First-principles data

monolayer Bi2Se3 on TiN(110) | r2SCAN+rVV10 with HSE06 band edges (remark: the sheet didn't stay whole; this method failed a lab check: a barrier's change between two contacts, against spectra) | Schottky barrier height for holes 1.428 eV